First-principles data

| formula | space group | functional | result |
|---|---|---|---|
| Pd6PH3 | Pmma | r2SCAN meta-GGA | unit cell volume 225.0 Å³; number of formula units Z 2 |
| NiAu5As | P4/mmm | DFT-LDA | volume of the unit cell 118.3 Å³; number of formula units Z 1; volume per atom 16.90 Å³ |
| Al3GaLi4O8 | R-3m | r2SCAN meta-GGA | volume of the conventional unit cell (hexagonal axes, 48 atoms) 394.1 Å³ |
| Ba2Ca3O5 | P-3m1 | r2SCAN meta-GGA | unit-cell volume (80 atoms) 1302 Å³ |
| Ge7Si3 | R3m | PET-OMAD-S (machine-learned potential) | unit cell volume (hexagonal axes) 655.1 Å³; number of formula units Z 3 |
| TiSnO3 | P21/m | r2SCAN+rVV10 | cell volume V 140.3 Å³; number of formula units Z 2 |
| K2VC2N5 | Cmm2 | r2SCAN meta-GGA | volume of the unit cell (20 atoms) 343.0 Å³ |
| zinc-blende GaAs | - | rev-vdW-DF2 | volume of the conventional unit cell 190.4 Å³; number of atoms in the cell 8 |
| BiSbTe3 | P2/m | PBE+D3(BJ) | volume of the unit cell 324.5 Å³; number of formula units Z 2 |
| GaIr4Fe3 | P4/mmm | HSE06 hybrid DFT | cell volume 109.8 Å³; number of formula units Z 1 |
| ZnSc3N | R-3c | r2SCAN meta-GGA | unit cell volume (hexagonal axes, Z = 6) 501.9 Å³ |
| BiCsS2 | R-3m | r2SCAN+rVV10 | unit cell volume (hexagonal axes, 12 atoms) 361.2 Å³ |